Simulation summary

According to HSE06 hybrid DFT, triclinic C$_{10}$H$_{11}$NO$_{4}$S [P-1] has a calculated band gap of 3.09 eV.
At the r²SCAN+rVV10 level, monoclinic Sr$_{3}$MgI$_{6}$Br$_{2}$ [C2/m] shows a formation energy of -1.83 eV per atom.
At the r²SCAN+rVV10 level, monoclinic C$_{16}$H$_{16}$Br$_{2}$O$_{4}$S$_{2}$ [C2/c] shows an electrons per atom (filled shells, C 2p) of 2.7, a band centre from the valence band top (filled shells, C 2p) of -5.11 eV, an electrons per atom (filled shells, H 1s) of 0.7, a band centre from the valence band top (filled shells, H 1s) of -5.64 eV, an electrons per atom (filled shells, O 2p) of 4.5 and a band centre from the valence band top (filled shells, O 2p) of -4.01 eV.
At the r²SCAN+rVV10 shifted to the HSE06 gap level, orthorhombic KGdMnSe$_{3}$ [Cmcm] shows a refractive index at long wavelengths of 2.30, an electronic permittivity of 5.31, a refractive index at 589 nm of 2.46, a birefringence at long wavelengths of 0.183, a birefringence at 589 nm of 0.259 and a Abbe number of 10.